{"compound": "NiSi₃Y", "space_group": "#65", "method": "DFT (r2SCAN)", "magnetic moment per atom [μB per atom]": 0.00}
{"compound": "N₁₁Sc₂₁", "space_group": "#146", "system": "no spin", "method": "DFT (r2SCAN)", "ΔE_f [eV/atom]": -1.43}
{"compound": "AuBa₅O₁₂V₃", "space_group": "#176", "method": "r²SCAN+U", "magnetic moment per atom [μB per atom]": 0.00}
{"compound": "Br₂MoO₂", "space_group": "#9", "method": "r²SCAN and r²SCAN+rVV10", "refractive index for polarisation parallel to the b-axis": 2.172, "refractive index with the optical electric field at polar angle 13° from the z-axis and azimuthal angle 180° from the x-axis": 2.306, "refractive index with the optical electric field at polar angle 77° from the z-axis and azimuthal angle 0° from the x-axis": 2.436}
{"compound": "rock-salt MgSe", "space_group": "Fm-3m", "method": "hybrid DFT (HSE06)", "magnetic moment per atom [μB per atom]": 0.00}
{"compound": "Br₈CsNa₂W", "space_group": "#2", "method": "r²SCAN+U+rVV10", "atomic volume [Å³ per atom]": 34.6}
{"compound": "CdCs₄F₁₂Ni₃", "space_group": "#166", "method": "r²SCAN+U", "bulk elastic modulus [GPa]": 54}
{"compound": "CaSiB", "space_group": "P-6m2", "method": "DFT (r2SCAN)", "calcium 3d density of states at the Fermi energy per eV per calcium atom": 0.48, "silicon 3p density of states at the Fermi energy per eV per silicon atom": 0.14, "boron 2p density of states at the Fermi energy per eV per boron atom": 0.19}
{"compound": "InRh₂Zn", "space_group": "#123", "method": "mBEEF", "atomic volume [Å³ per atom]": 14.8}
{"compound": "AuCo₂V₂", "space_group": "#127", "method": "DFT (PBEsol)", "N(E) within ~0.4 eV of E_F [states/eV per atom]": 0.977}
{"compound": "AgCTi₂Zr", "space_group": "#123", "method": "DFT (r2SCAN)", "unscreened Drude plasma frequency ħω_p [eV]": 3.09, "smallest principal Drude plasma energy ħω_p [eV]": 3.01, "lowest plasmon energy ħω_pl [eV]": 9.29, "solar absorptivity of the opaque material [%]": 50, "daylight transmittance of a 10 nm film [%]": 22, "spectral width of the indefinite-permittivity range [eV]": 0.00}
{"compound": "o-HfO₂", "space_group": "#29", "system": "La-Mg pair (LaHf–MgHf)", "method": "hybrid DFT (HSE06)", "remark": "the host may rearrange around La_Hf–Mg_Hf(+2); another spin is within 0.1 eV", "net magnetic moment of the defect with charge +2 [μ_B]": 3}
{"compound": "wurtzite MgTe", "space_group": "P63mc", "system": "Ir substituting for Mg, 6.25% Ir", "method": "r²SCANh", "calculated largest energy gap near the Fermi level [eV]": 1.697, "calculated highest occupied to lowest unoccupied eigenvalue gap [eV]": 1.697, "total spin magnetic moment of the cell [μ_B]": 3, "maximum spin magnetic moment on a single atom [μ_B]": 1.763, "experiment": "undoped MgTe (β, wurtzite, P63mc): band gap 3.49 eV (direct)"}
{"compound": "As₂BrO₁₀Y₅", "space_group": "#12", "method": "r²SCAN with spin–orbit coupling", "spin splitting of the valence band [meV]": 0.00, "VB spin-splitting coefficient α [eV Å]": 0.00, "conduction-band spin splitting [meV]": 0.00, "spin-splitting coefficient α_CB [eV Å]": 0.00}
{"compound": "C-type O₃Y₂", "system": "Ca-H pair (Ca_Y–Hᵢ)", "method": "hybrid DFT (HSE06)", "binding energy for Fermi level in the middle of the gap (positive if bound) [eV]": 0.47, "binding energy for Fermi level at the conduction band minimum (positive if bound) [eV]": -0.29, "binding energy for neutral pair from neutral constituents (positive if bound) [eV]": 5.05}
{"compound": "Gd(C6H4O3N)(SO4)·2H2O", "space_group": "P-1", "system": "(010) surface", "method": "r²SCAN+rVV10", "E_surf [J m-2]": 0.21}
{"compound": "ScPd4Au3", "space_group": "I4/mmm", "method": "DFT (r2SCAN)", "N(E_F) [per eV per atom]": 0.26}
{"compound": "BiCaF₄LaO₂", "space_group": "#156", "method": "PBE0", "magnetic moment per atom [μB per atom]": 0.00}
{"compound": "AcAgPb₂S₄", "space_group": "#63", "method": "r²SCAN+rVV10", "mean Ag Bader volume [Å³]": 19.7, "mean Pb Bader volume [Å³]": 23.8, "mean Ac Bader volume [Å³]": 25.1, "mean S Bader volume [Å³]": 28.1}
{"compound": "Ba2Cu3ZnF14", "space_group": "C2/c", "method": "hybrid DFT (HSE06)", "calculated E_g [eV]": 2.03}
{"compound": "CdKLiSe₂", "space_group": "#156", "method": "DFT (r2SCAN)", "direction-averaged hole mass m_h (harmonic mean) [m_0]": 0.598}
{"compound": "C₃H₃O₃N₂Br", "space_group": "#11", "method": "r²SCAN+rVV10", "electron effective mass m* [m_0]": 6.00}
{"compound": "Ba₂N₂Ni₃", "space_group": "#41", "method": "DFT (r2SCAN)", "calculated E_g [eV]": 0.00}
{"compound": "Br₅MgMnRb", "space_group": "#15", "method": "hybrid DFT (HSE06)", "calculated direct band gap [eV]": 4.83}